Computed values

- Fm3̄m lithium chloride (100) covered by Pnma gadolinium aluminate (001): r²SCAN+rVV10 with HSE06 band edges (remark: 4f levels left out) valence band offset E_v(film) − E_v(substrate) 0.49 eV, conduction band offset E_c(film) − E_c(substrate) -0.56 eV
- C2/m BaBiO3(010) on R-3m SrCN2(11-20): r²SCAN+rVV10 with HSE06 band edges valence band offset E_v(film) − E_v(substrate) -0.42 eV, conduction band offset E_c(film) − E_c(substrate) -4.24 eV
- 6H silicon carbide (101̄0) covered by Fm3̄m lead selenide (100): r²SCAN+rVV10 with HSE06 band edges valence band offset E_v(film) − E_v(substrate) 1.29 eV
- R3m germanium telluride (112̄0) covered by I4/m barium calcium tungstate (112): r²SCAN+rVV10 with HSE06 band edges valence band offset E_v(film) − E_v(substrate) -3.55 eV, conduction band offset E_c(film) − E_c(substrate) -0.0120 eV
- R3̄ CaPdF₆(123̄2) covered by Fm3̄m thulium nitride (100): r²SCAN+rVV10 with HSE06 band edges (remark: 4f levels left out) valence band offset E_v(film) − E_v(substrate) 3.55 eV, conduction band offset E_c(film) − E_c(substrate) 0.05 eV
- F4̄3m indium phosphide (100) covered by R3̄m LaCuO₂(011̄2): r²SCAN+rVV10 with HSE06 band edges valence band offset E_v(film) − E_v(substrate) -1.49 eV, conduction band offset E_c(film) − E_c(substrate) 0.94 eV
- Cmc2₁ barium zinc fluoride (010) covered by F4̄3m indium phosphide (110), fit 2: r²SCAN+rVV10 with HSE06 band edges valence band offset E_v(film) − E_v(substrate) 4.30 eV, conduction band offset E_c(film) − E_c(substrate) -1.48 eV
- P4₂/mnm tin dioxide (100) covered by P4₂/mnm magnesium bismuthate (100): r²SCAN+rVV10 with HSE06 band edges valence band offset E_v(film) − E_v(substrate) -0.04 eV, conduction band offset E_c(film) − E_c(substrate) -1.82 eV
- P6₃mc cadmium sulfide (101̄0) covered by P4₂/mnm magnesium fluoride (110): r²SCAN+rVV10 with HSE06 band edges valence band offset E_v(film) − E_v(substrate) -4.11 eV, conduction band offset E_c(film) − E_c(substrate) 3.33 eV
- P4̄2₁m AgYTe₂(001) covered by P3̄m1 SrMg₂N₂(101̄1): r²SCAN+rVV10 with HSE06 band edges valence band offset E_v(film) − E_v(substrate) 0.25 eV, conduction band offset E_c(film) − E_c(substrate) 1.76 eV
- R3̄ La₄Ti₃O₁₂(101̄4) covered by P4/nmm SrTiN₂(001): r²SCAN+rVV10 with HSE06 band edges valence band offset E_v(film) − E_v(substrate) 1.43 eV, conduction band offset E_c(film) − E_c(substrate) -1.14 eV
- P6̄c2 BaTiSi₃O₉(112̄0) covered by Ibam silicon disulfide (100): r²SCAN+rVV10 with HSE06 band edges valence band offset E_v(film) − E_v(substrate) 1.21 eV, conduction band offset E_c(film) − E_c(substrate) 0.0176 eV